DFT results

AgSbP2Se6 (P21); r2SCAN meta-GGA; calculated density 4.89 g/cc; energy relative to competing phases 23 meV/atom; E_coh per atom 2.91 eV/atom
IrMgGe (Pnma, no. 62); r2SCAN meta-GGA; calculated density 9.81 g/cc; E_coh per atom 4.77 eV/atom; N(E_F) 0.36 per eV per atom
ZrK₂P₂ (Ibam, no. 72); r2SCAN+rVV10; calculated density 2.43 g/cc; energy relative to competing phases 50 meV/atom; E_coh per atom 3.83 eV/atom
inverse spinel cupric ferrite (Imma, no. 74); r2SCAN+rVV10; calculated density 5.48 g/cc; energy relative to competing phases 28 meV/atom; E_coh per atom 5.06 eV/atom [experiment: CuFe2O4 (tetragonal spinel, I41/amd): density 5.35 g/cm³ (slow cooled)]
Hf5Sn3C (P63/mcm); r2SCAN meta-GGA; calculated density 11.99 g/cc; energy relative to competing phases -4 meV/atom; E_coh per atom 6.11 eV/atom; N(E_F) 0.57 per eV per atom
GaNi₃MgLi (P6₃mc, no. 186), treated as non-magnetic; r2SCAN+rVV10; calculated density 5.93 g/cc; E_coh per atom 3.76 eV/atom; N(E_F) 0.585 per eV per atom
Rb₃BF₆ (P-42₁m, no. 113); r2SCAN meta-GGA; calculated density 3.32 g/cc; energy relative to competing phases 195 meV/atom; E_coh per atom 4.28 eV/atom
Lu2O2ClF (P4/nmm); optB86b-vdW; calculated density 8.42 g/cc